Calculated properties

| Crystal | Symmetry | System | Method | Remark | Result |
|---|---|---|---|---|---|
| La3NiInS7 | P63 | at 600 K | r²SCAN | - | κ_L 0.74 W/mK; phonon thermal conductivity of the isotopically pure crystal 0.74 W/mK; lattice thermal conductivity at a crystallite size of 100 nm 0.64 W/mK; lattice thermal diffusivity α_L 0.43 mm²/s; ρc_v 1.72 MJ/(m³ K); specific-heat-weighted anharmonic phonon linewidth in percent of frequency 6.3 |
| orthorhombic ScBiO₄ | Cmmm | at T = 300 K | r²SCAN | - | κ_L 23 W/mK; phonon thermal conductivity of the isotopically pure crystal 23 W/mK; lattice thermal conductivity at a crystallite size of 100 nm 13 W/mK; lattice thermal diffusivity α_L 9.1 mm²/s; ρc_v 2.51 MJ/(m³ K); specific-heat-weighted anharmonic phonon linewidth in percent of frequency 1.3 |
| ilmenite-type MnZnO₃ | - | at T = 300 K | r2SCAN+U | - | κ_L along a 12 W/mK; lattice thermal conductivity κ_l in the b direction 12 W/mK; lattice thermal conductivity along the c axis 7.9 W/mK |
| orthorhombic Ta₂O₅ | Pmmn | at T = 600 K | r²SCAN | - | κ_L 5.4 W/mK; phonon thermal conductivity of the isotopically pure crystal 5.4 W/mK; lattice thermal conductivity at a crystallite size of 100 nm 4.9 W/mK; lattice thermal diffusivity α_L 2.0 mm²/s; ρc_v 2.75 MJ/(m³ K); specific-heat-weighted anharmonic phonon linewidth in percent of frequency 6.3 |
| double perovskite MnCoNd₂O₆ | - | at T = 300 K | r2SCAN+U | - | κ_L 5.8 W/mK; phonon thermal conductivity of the isotopically pure crystal 5.8 W/mK; lattice thermal conductivity at a crystallite size of 100 nm 3.6 W/mK; lattice thermal diffusivity α_L 2.1 mm²/s; ρc_v 2.83 MJ/(m³ K); specific-heat-weighted anharmonic phonon linewidth in percent of frequency 2.1 |
| CaMgSi | Pnma | at 600 K | r²SCAN | - | κ_L 2.8 W/mK; phonon thermal conductivity of the isotopically pure crystal 2.9 W/mK; lattice thermal conductivity at a crystallite size of 100 nm 2.4 W/mK; lattice thermal diffusivity α_L 1.6 mm²/s; ρc_v 1.78 MJ/(m³ K); specific-heat-weighted anharmonic phonon linewidth in percent of frequency 2.4 |
| CsCd4As3 | P4/mmm | at 300 K | r2SCAN+rVV10 | - | κ_L along a 1.4 W/mK; lattice thermal conductivity κ_l in the b direction 1.4 W/mK; lattice thermal conductivity along the c axis 0.54 W/mK |
| rhombohedral FeZnLa₂O₆ | R3̄ | at T = 300 K | r2SCAN+U | - | κ_L 1.8 W/mK; phonon thermal conductivity of the isotopically pure crystal 1.8 W/mK; lattice thermal conductivity at a crystallite size of 100 nm 1.8 W/mK; lattice thermal diffusivity α_L 0.63 mm²/s; ρc_v 2.90 MJ/(m³ K); specific-heat-weighted anharmonic phonon linewidth in percent of frequency 7.1 |
| orthorhombic CrAlSe₃ | Pnma | at T = 300 K | r²SCAN | - | κ_L 12 W/mK; phonon thermal conductivity of the isotopically pure crystal 13 W/mK; lattice thermal conductivity at a crystallite size of 100 nm 6.0 W/mK; lattice thermal diffusivity α_L 7.8 mm²/s; ρc_v 1.58 MJ/(m³ K); specific-heat-weighted anharmonic phonon linewidth in percent of frequency 0.61 |
| triclinic FeMg₇Si₄O₁₆ | P1̄ | at T = 300 K | r2SCAN+U | - | κ_L along a 10 W/mK; lattice thermal conductivity κ_l in the b direction 9.3 W/mK; lattice thermal conductivity along the c axis 4.6 W/mK |
| hexagonal Sc₄SbN₃ | P6₃/mmc | at T = 600 K | r²SCAN | metallic, and in good metals electrons carry most of the heat; the lattice part leaves out scattering by electrons, so may be too high | κ_L 5.0 W/mK; phonon thermal conductivity of the isotopically pure crystal 5.0 W/mK; lattice thermal conductivity at a crystallite size of 100 nm 4.2 W/mK; lattice thermal diffusivity α_L 1.8 mm²/s; ρc_v 2.79 MJ/(m³ K); specific-heat-weighted anharmonic phonon linewidth in percent of frequency 2.1 |
| monoclinic SnSr₂O₂Se₂ | C2/m | at T = 300 K | r²SCAN | - | κ_L along a 3.7 W/mK; lattice thermal conductivity κ_l in the b direction 4.3 W/mK; lattice thermal conductivity along the c axis 2.9 W/mK |
| ErCu₃O₈Se₂Cl francisite | - | at T = 300 K | r²SCAN | - | κ_L 1.4 W/mK; phonon thermal conductivity of the isotopically pure crystal 1.4 W/mK; lattice thermal conductivity at a crystallite size of 100 nm 1.3 W/mK; lattice thermal diffusivity α_L 0.59 mm²/s; ρc_v 2.38 MJ/(m³ K); specific-heat-weighted anharmonic phonon linewidth in percent of frequency 6.3 |
| monoclinic MnZnY₂O₆ | P2₁/c | at T = 600 K | r2SCAN+U | - | κ_L 2.8 W/mK; phonon thermal conductivity of the isotopically pure crystal 2.8 W/mK; lattice thermal conductivity at a crystallite size of 100 nm 2.4 W/mK; lattice thermal diffusivity α_L 0.79 mm²/s; ρc_v 3.52 MJ/(m³ K); specific-heat-weighted anharmonic phonon linewidth in percent of frequency 4.9 |